First-principles data

Formula & Symmetry & Functional & Calculated volume deformation potential of the minimum direct band gap [eV] & Hydrostatic bulk modulus [GPa] \\
\hline
CaIn$_{2}$Se$_{4}$ & #97 & r2SCAN+rVV10 & -0.48 & 35.1 \\
CuBe$_{2}$GaSe$_{4}$ & #121 & r2SCAN & -5.38 & 75.4 \\